First-principles data

Q: What does r²SCAN give for CdZn3O4 (P3m1)?
A: The vibrational entropy S$_{vib}$ at T = 50 K is 21.6 J/(mol K), the vibrational entropy S$_{vib}$ at T = 100 K is 60.8 J/(mol K), the vibrational entropy S$_{vib}$ at T = 200 K is 134.4 J/(mol K), the vibrational entropy S$_{vib}$ at T = 298 K is 193.6 J/(mol K), the vibrational entropy S$_{vib}$ at T = 600 K is 318.4 J/(mol K) and the vibrational entropy S$_{vib}$ at T = 1000 K is 416.8 J/(mol K).

Q: What does r2SCAN+rVV10 give for La$_8$As$_3$P$_3$N (R$\bar{3}$m)?
A: The E_above_hull is 70 meV atom⁻¹, the E$_{coh}$ per atom is 5.51 eV/atom, the DOS at the Fermi level is 0.40 per eV per atom, the γ$_{bare}$ is 14.1 mJ/(mol K²) and the ρ$_{calc}$ is 5.53 g cm⁻³.

Q: What does r2SCAN+rVV10 give for MnGe$_2$Se$_4$ (R$\bar{3}$m)?
A: The vibrational entropy S$_{vib}$ at T = 50 K is 32.2 J/(mol K), the vibrational entropy S$_{vib}$ at T = 100 K is 98.7 J/(mol K), the vibrational entropy S$_{vib}$ at T = 200 K is 198.8 J/(mol K), the vibrational entropy S$_{vib}$ at T = 298 K is 263.9 J/(mol K), the vibrational entropy S$_{vib}$ at T = 600 K is 382.9 J/(mol K) and the vibrational entropy S$_{vib}$ at T = 1000 K is 471.8 J/(mol K).

Q: What does r2SCAN+DMFT at 600 K with a fixed double counting give for NbV3Mn6 (P4/mmm) (double counting: fixed, bands: r2scan, kelvin: 600)?
A: The relative DMFT spectral weight of the magnetic ions at the poorer gap edge (taken as 0 for no gap or a gap set by a wide band) is 0.00 % and the electronic heat capacity coefficient by DMFT is 37 mJ/(mol K²).

Task: estimate the r2SCAN+U result for weberite Na$_2$NiInF$_7$.
Answer: heat capacity at constant volume (50 K) 47 J/(mol K), heat capacity at constant volume (100 K) 121 J/(mol K), heat capacity at constant volume (200 K) 205 J/(mol K), heat capacity at constant volume (298 K) 238 J/(mol K), heat capacity at constant volume (600 K) 264 J/(mol K) and heat capacity at constant volume (1000 K) 271 J/(mol K)

Task: estimate the r²SCAN result for V5As (Cmmm).
Answer: E_above_hull 74 meV atom⁻¹, E$_{coh}$ per atom 4.65 eV/atom, DOS at the Fermi level 0.55 per eV per atom, γ$_{bare}$ 7.74 mJ/(mol K²) and ρ$_{calc}$ 6.86 g cm⁻³

Task: estimate the first-order quasi-harmonic phonons in HSE06 (with r2SCAN's k-mesh correction) result for ScSbO$_4$ (Cmmm).
Answer: average linear thermal expansion coefficient at room temperature (HSE06) 4.2 ppm/°C, HSE06 mean CLTE, 300 K to 1000 K 5.5 ppm/°C, thermodynamic Grüneisen parameter at room temperature calculated with the HSE06 hybrid functional 0.88, rate of pressure rise with temperature at constant volume (HSE06, 300 K) 2.25 MPa/K, Reuss bulk modulus B$_R$ at room temperature (HSE06) 179.4 GPa and isobaric molar heat capacity at room temperature using the HSE06 hybrid functional 109.8 J/(mol K)

Task: estimate the PBEsol+DMFT result for NiSiP$_2$ (P$\bar{4}$m2) (P-4m2 order).
Answer: Sommerfeld parameter γ 4.744 mJ/(mol K²)

Q: What does r²SCAN give for Ca3SnH2 (Cmcm)?
A: The heat capacity at constant volume (50 K) is 37.2 J/(mol K), the heat capacity at constant volume (100 K) is 71.4 J/(mol K), the heat capacity at constant volume (200 K) is 93.0 J/(mol K), the heat capacity at constant volume (298 K) is 105.6 J/(mol K), the heat capacity at constant volume (600 K) is 130.8 J/(mol K) and the heat capacity at constant volume (1000 K) is 141.6 J/(mol K).

Q: What does r²SCAN give for LaYCo$_2$ (Amm2)?
A: The E_above_hull is 90 meV atom⁻¹, the E$_{coh}$ per atom is 4.39 eV/atom, the DOS at the Fermi level is 0.28 per eV per atom, the γ$_{bare}$ is 2.68 mJ/(mol K²) and the ρ$_{calc}$ is 6.25 g cm⁻³.

Task: estimate the PBEsol+DMFT result for Ta$_4$Nb$_3$ (P6/mmm).
Answer: Sommerfeld parameter γ 18.046 mJ/(mol K²)

Q: What does r2SCAN+U, quasi-harmonic to first order, at constant pressure, with the electrons' part, if any give for Nd$_2$NiMnO$_6$ double perovskite?
A: The heat capacity at constant pressure at room temperature (r2SCAN+U) is 198 J/(mol K).